First-principles data

HISS gives Al<sub>7</sub>As<sub>4</sub>Sb<sub>3</sub> in R3m, #160 a volume of the conventional unit cell (hexagonal axes, Z = 3) of 1062 Å³.
r2SCAN meta-GGA predicts that Cs<sub>4</sub>AuF in Cmcm, #63 has a volume of the conventional unit cell (Z = 4) of 1644 Å³.
rev-vdW-DF2 predicts that Se in R-3m, #166 has a volume of the conventional unit cell (hexagonal axes, 6 atoms) of 153.2 Å³.
PW91 predicts that L12 ZrAl<sub>3</sub> in Pm-3m, #221 has a volume of the conventional unit cell (4 atoms) of 69.42 Å³.
r2SCAN+U gives CuMg2V2O8 in P-1 a volume of the conventional unit cell (13 atoms) of 158.1 Å³.
r2SCAN meta-GGA gives Y<sub>6</sub>P<sub>3</sub>TeSe<sub>2</sub> in C2/m, #12 a volume of the conventional unit cell (Z = 2) of 583.9 Å³.
MS0 predicts that Nb2AlC MAX phase in P63/mmc has a volume of the conventional unit cell of 115.8 Å³ and a number of formula units Z of 2.
r2SCAN meta-GGA gives Ta<sub>19</sub>Nb<sub>4</sub>Pb<sub>2</sub> in I4/m, #87 a volume of the conventional unit cell of 926.0 Å³, a number of formula units Z of 2 and a volume per atom of 18.52 Å³.
r2SCAN-L gives Cs<sub>2</sub>CdGe<sub>3</sub>Se<sub>8</sub> in P2<sub>1</sub>2<sub>1</sub>2<sub>1</sub>, #19 a volume of the conventional unit cell (Z = 4) of 1849 Å³.
r2SCAN meta-GGA predicts that PbGe<sub>2</sub>SSe<sub>2</sub> in Imm2, #44 has a volume of the conventional unit cell (12 atoms) of 299.7 Å³ and a volume per atom of 24.98 Å³.
DFT (PBEsol) gives ScY<sub>2</sub>Ga<sub>2</sub>N<sub>5</sub> in R3m, #160 a volume of the conventional unit cell (hexagonal axes, 30 atoms) of 433.5 Å³ and a volume per atom of 14.45 Å³.
DFT (PBEsol) predicts that InGa<sub>2</sub>Al<sub>2</sub>Sb<sub>5</sub> in Cm, #8 has a volume of the conventional unit cell of 598.5 Å³ and a number of formula units Z of 2.